YTa2Fe2 (I4/mmm) / r2SCAN / energy above the hull (EAH) 196 meV/atom / E_coh 5.75 eV per atom / N(EF) 0.46 per eV per atom / bare Sommerfeld coefficient 5.40 mJ/(mol K²) / mass density 10.43 g/cc / formation enthalpy with spin-orbit coupling 0.115 eV per atom
RhCo3Ni2Pt6 (#139) / PBEsol+DMFT / Sommerfeld parameter γ 167.0 mJ/(mol K²)
hexagonal Li3P / PBEsol / lowest optical-branch frequency at the BZ center (negative for an imaginary mode) 132.1 cm^-1 / linear CTE α_avg (300 K) 21.14 ppm/K / CTE perpendicular to c at 300 K 23.54 ppm/K / αc at 300 K 16.33 ppm/K / thermodynamic Grüneisen parameter γth at 300 K 1.100 / heat capacity at 300 K under constant pressure 84.08 J/(mol K)
TlNiO3 (Pnma) / PBEsol+DMFT / Sommerfeld parameter γ 11.315 mJ/(mol K²)